First-principles data

| Formula | Symmetry | Functional | Remark | Result |
|---|---|---|---|---|
| Zn2Hg2CdTe5 | Imm2, no. 44 | DFT (PBE) | - | conventional cell volume 672.1 Å³; number of formula units Z 2 |
| MoNbHfS6 | R3, no. 146 | rVV10 | not the ground state | volume of the unit cell (hexagonal axes, Z = 3) 546.7 Å³ |
| Si5Ge3Sn2 | R3m, no. 160 | r2SCAN+rVV10+SOC | - | cell volume (hexagonal axes) 702.3 Å³; number of formula units Z 3; volume per atom 23.41 Å³ |
| β-diarsenic tritelluride | R-3m, no. 166 | rev-vdW-DF2 | - | cell volume (hexagonal axes) 423.6 Å³; number of formula units Z 3 |